DFT results

Ruddlesden-Popper Ta2LaNa2O7 | DFT (r2SCAN) | mean atomic volume: 13.5 Å³ per atom
InScO in R-3m, No. 166 | DFT (r2SCAN) | mean atomic volume: 17.6 Å³ per atom
Mn3Rb2O4 in C2/c, No. 15 | r2SCAN+U | mean atomic volume: 16.5 Å³ per atom
PtPd5ScMg in I2_12_12_1, No. 24 | HSEsol | mean atomic volume: 15.0 Å³ per atom
Cr4AlSe8 in F-43m, No. 216 | DFT (r2SCAN) | mean atomic volume: 21.7 Å³ per atom
VTa2B2 in P4/mbm, No. 127 | DFT (r2SCAN) | mean atomic volume: 11.6 Å³ per atom
ordered Hf0.25Zr0.75S2 in Pm, No. 6 | PET-MAD-S 1.6+D3(BJ) (machine-learned potential) | mean atomic volume: 22.9 Å³ per atom
InBiSeS2 in P2_1/m, No. 11 | r2SCAN+rVV10 | mean atomic volume: 26.1 Å³ per atom
Cu3SiTe4 in I-42m, No. 121 | r2SCAN+rVV10 | mean atomic volume: 25.2 Å³ per atom
GaRh2CaSi in I4mm, No. 107, at a pressure of 15 GPa | LAK | mean atomic volume: 16.2 Å³ per atom
Tl3YAc2Te6 in C2/m, No. 12 | DFT (r2SCAN) | mean atomic volume: 38.8 Å³ per atom
PbRh2Se4O12 in P1, No. 1 | DFT (r2SCAN) | mean atomic volume: 14.1 Å³ per atom
Tl2Cu(SeO4)2·6H2O in P21/c | DFT (r2SCAN) | mean atomic volume: 11.5 Å³ per atom
Rb3PuCl6 in P21/c | r2SCAN+rVV10 | mean atomic volume: 33.9 Å³ per atom
NiCu5Pt2 in I4/mmm, No. 139, biaxially strained by +1% in the (100) plane | EAM (force field) | mean atomic volume: 11.9 Å³ per atom
GaHf5N4 in I4/m, No. 87, at a pressure of 6 GPa | PET-MAD-S 1.6 (machine-learned potential) | mean atomic volume: 12.8 Å³ per atom
Rh8Ge in I4/mmm, No. 139, biaxially strained by -3% in the (110) plane | CHGNet 0.3.0 (machine-learned potential) | mean atomic volume: 14.2 Å³ per atom
ordered In0.8Al0.2As in R3m, No. 160 | hybrid DFT (HSE06) | mean atomic volume: 27.3 Å³ per atom
NbAlCl8 in Cmcm, No. 63 | r2SCAN+rVV10 | mean atomic volume: 26.6 Å³ per atom
WPtPbO6 in P312, No. 149 | DFT-PBEsol | mean atomic volume: 14.1 Å³ per atom
ordered PbS0.625Se0.125Te0.25 in P2/m, No. 10 | hybrid DFT (HSE06) | mean atomic volume: 28.8 Å³ per atom
LuTaS4 in P2/m | r2SCAN+D3(BJ) | mean atomic volume: 22.2 Å³ per atom
GaIr4La2Si3 in P-4m2, No. 115 | DFT (r2SCAN) | mean atomic volume: 17.8 Å³ per atom
NiLa4Ge2 in P2_1/m, No. 11 | DFT (r2SCAN) | mean atomic volume: 28.2 Å³ per atom
CuCaP in I4_1md, No. 109 | DFT (r2SCAN) | mean atomic volume: 18.4 Å³ per atom
Li2GaF5 in P4/mmm | PET-MAD-S 1.6 (machine-learned potential) | mean atomic volume: 13.3 Å³ per atom
TaSi3C4 in Amm2, No. 38 | MACE-MPA-0 (machine-learned potential) | mean atomic volume: 11.6 Å³ per atom
PdZr5Sb3 in P6_3/mcm, No. 193 | DFT (r2SCAN) | mean atomic volume: 21.2 Å³ per atom
Os7U4Si6 in I4/mmm, No. 139 | DFT (r2SCAN) | mean atomic volume: 16.9 Å³ per atom
InZr2N in P6_3/mmc, No. 194, biaxially strained by -1.5% in the (0001) plane | PET-OMat-S (machine-learned potential) | mean atomic volume: 17.4 Å³ per atom
Co2Sn3Se3 in R-3 | DFT (r2SCAN) | mean atomic volume: 20.8 Å³ per atom
K2OsBr2Cl4 in C2/m | r2SCAN+rVV10 | mean atomic volume: 26.7 Å³ per atom